DFT results

orthorhombic CuBSeS (I212121); DFT-r2SCAN; magnetic moment 0.00 μB per formula unit
orthorhombic ScLuCaO4 (Cmc21); DFT-PBEsol; magnetic moment 0.00 μB/formula unit
orthorhombic Ge3Te4 (Pna21); HSEsol; magnetic moment per formula unit 0.00 μB
Cu3Au-type Pt3V; DFT-r2SCAN; total spin moment 1.38 μB/formula unit